Calculated properties

At the DFT-r2SCAN level, W substituting for Cu (site 2 of 2) in Cu2ZnGeTe4 (I-4) (1 in 8) (remark: doubtful: the moment doesn't fit the electron count, so bands are partly filled on this k-mesh) shows a computed HOMO-LUMO energy gap ΔEHL of 0.000 eV. According to r²SCAN+rVV10, a neutral As interstitial in B6P5As (Cm) (24-atom cell) has a computed HOMO-LUMO energy gap ΔEHL of 0.000 eV. According to DFT (LDA), a silicon dopant on a gallium site (site 3 of 4) in Al3Ga4N5P2 (Cm) (on 1 of 8 sublattice sites) has a computed HOMO-LUMO energy gap ΔEHL of 0.000 eV. According to r²SCAN+SOC, an arsenic dopant on a phosphorus site in Al3InN3P (Pm) (on 1 of 4 sublattice sites) has a computed HOMO-LUMO energy gap ΔEHL of 0.018 eV.